Simulation summary

Y3Zn2 (space group P4/mbm); r²SCAN; electric field gradient V_zz at Zn: 4.57 ×10²¹ V/m²; EFG asymmetry (Zn): 0.32; modulus of the zinc nuclear quadrupole coupling e²Qq/h: 13.5 MHz; Zn NQR frequency ν_NQR (highest line): 3.96 MHz
Ca2MnGa3 (space group Cmcm); r²SCAN; electric field gradient V_zz at Ca: 1.36 ×10²¹ V/m²; EFG asymmetry (Ca): 0.42; modulus of the calcium nuclear quadrupole coupling e²Qq/h: 1.34 MHz; Ca NQR frequency ν_NQR (highest line): 0.282 MHz; electric field gradient V_zz at Mn: -0.93 ×10²¹ V/m²; EFG asymmetry (Mn): 0.42
K₂MoO₃(C₂O₄)·H₂O (space group P2₁/c); r²SCAN+U+rVV10; electric field gradient V_zz at Mo: 6.64 ×10²¹ V/m²; EFG asymmetry (Mo): 0.01; modulus of the molybdenum nuclear quadrupole coupling e²Qq/h: 3.53 MHz; Mo NQR frequency ν_NQR (highest line): 1.06 MHz
SrZrPd₆ (space group P4/mmm); r²SCAN; electric field gradient V_zz at Sr: -0.38 ×10²¹ V/m²; EFG asymmetry (Sr): 0.00; modulus of the strontium nuclear quadrupole coupling e²Qq/h: 2.80 MHz; Sr NQR frequency ν_NQR (highest line): 0.467 MHz; electric field gradient V_zz at Zr: -0.31 ×10²¹ V/m²; EFG asymmetry (Zr): 0.00